At the HSE06 level, MnGa15Bi8P8 (C2) shows a theoretical band gap of 0.00 eV.

At the SevenNet-l3i5 (machine-learned potential) level, Pb5S3Se2 (#166) ([0001] axis strained uniaxially by -4.5%) shows a lowest optical phonon at the zone centre (negative if imaginary) of 12.97 cm⁻¹.